First-principles data

r2SCAN predicts that cubic NiAlP [#216] has a Fermi-level density of states of 0.16 per eV per atom.

r2SCAN gives SrIrO3 [Cmcm] a Fermi-level density of states of 0.27 per eV per atom.

r2SCAN predicts that tetragonal Pt9In2Sb [#123] has a Fermi-level density of states of 0.48 per eV per atom.

r2SCAN predicts that Mg3RhBi [Pmma] has a Fermi-level density of states of 0.26 per eV per atom.

r2SCAN gives CuAgZn [C2/m] a Fermi-level density of states of 0.27 per eV per atom.

r2SCAN predicts that cubic Ti6Sn2N [#225] has a Fermi-level density of states of 0.47 per eV per atom.

r2SCAN gives rhombohedral Nd2Fe17N3 [#166] a Fermi-level density of states of 0.36 per eV per atom.

r2SCAN predicts that orthorhombic Sr3Cu2Ge3 [#63] has a Fermi-level density of states of 0.55 per eV per atom.